Calculated properties

Task: estimate the SevenNet-0 (machine-learned potential) result for B1 CsCl.
Answer: unit cell volume 342.2 Å³, number of formula units Z 4 and volume per atom 42.77 Å³

Task: estimate the PET-OMat-S (machine-learned potential) result for AlB4N4P (R3m).
Answer: unit cell volume (hexagonal axes) 238.8 Å³, number of atoms in the cell 30 and volume per atom 7.960 Å³

Q: What does MACE-MPA-0 (machine-learned potential) give for Pd3Cd (P6_3/mmc)?
A: The unit cell volume is 132.5 Å³ and the number of atoms in the cell is 8.

Task: estimate the Tersoff (force field) result for low cristobalite (SiO2).
Answer: unit cell volume (Z = 4) 183.7 Å³

Task: estimate the r²SCAN result for BaIn2O4 (P2_1/m).
Answer: unit cell volume (14 atoms) 221.1 Å³

Q: What does MACE-MPA-0 (machine-learned potential) give for NaSbO2 (C2/c)?
A: The unit cell volume (Z = 4) is 257.2 Å³.

Task: estimate the r²SCAN result for Os3Rh (P-6m2).
Answer: unit cell volume (4 atoms) 55.84 Å³

Q: What does PBE give for Ca2TiSnO6 (Amm2)?
A: The unit cell volume is 279.0 Å³, the number of atoms in the cell is 20 and the volume per atom is 13.95 Å³.

Q: What does r2SCAN+rVV10 give for La2OTe2 (Ibam)?
A: The unit cell volume is 561.0 Å³ and the number of formula units Z is 4.

Q: What does MACE-MPA-0 (machine-learned potential) give for NiCr2O4 (Fd-3m)?
A: The unit cell volume is 599.4 Å³ and the number of atoms in the cell is 56.

Task: estimate the LAK result for Ti2Ag (I4/mmm).
Answer: unit cell volume (6 atoms) 108.4 Å³ and volume per atom 18.07 Å³

Task: estimate the SevenNet-l3i5 (machine-learned potential) result for HfSi (P6_3/mmc).
Answer: unit cell volume (Z = 2) 96.78 Å³